{"formula": "LiAgCoF6", "sg": "Pc", "xc": "r2SCAN", "magnetic moment per formula unit [μB]": 0.00}
{"formula": "copper oxyselenite", "sg": "P4₁", "xc": "r2SCAN+U", "magnetic moment per formula unit [μB]": 0.00}